Computed values

1. GeSi3 [P-4m2], In on Ge's site, in the growth that favours it most: r²SCAN with HSE06 band edges formation energy E_f of the defect with charge 0 for a Fermi level at the top of the valence band 1.69 eV, formation energy E_f of the defect with charge -1 for a Fermi level at the top of the valence band 1.72 eV
2. chalcopyrite zinc germanium arsenide [I-42d], uniaxial strain ε = -1% along [100]: DFT-PBEsol lowest Γ-point phonon frequency excluding acoustic modes (imaginary reported as negative) 65.96 cm-1
3. ZrTe (zirconium monotelluride) [P4/nmm]: r²SCAN+rVV10 imaginary part of the interband dielectric function at 0.5 eV 58, imaginary part of the interband dielectric function at 0.75 eV 35, imaginary part of the interband dielectric function at 1 eV 19, imaginary part of the interband dielectric function at 1.25 eV 15, imaginary part of the interband dielectric function at 1.5 eV 14, imaginary part of the interband dielectric function at 2 eV 14
4. Cr2In [I4/mmm]: PET-OMat-S (machine-learned potential) lowest Γ-point phonon frequency excluding acoustic modes (imaginary reported as negative) 145.0 cm-1
5. BaZn2O3 [Immm]: r²SCANh calculated E_g 2.98 eV
6. NaN3 (sodium azide) [P4/mmm]: DFT-r2SCAN calculated minimum direct energy gap 3.070 eV
7. AgCuF4 [P2_1/c]: PBEsol+U (remark: without LO-TO splitting) highest Γ-point phonon frequency 507 cm-1
8. La2Ti2O7 (lanthanum dititanate) [P2_1], positive charge carriers (holes): r²SCAN + SOC (remark: The holes are so heavy that they may hop rather than move in bands, which the calculation assumes) maximum PF/τ at 300 K 4.8 ×10¹⁰ W/(m K² s)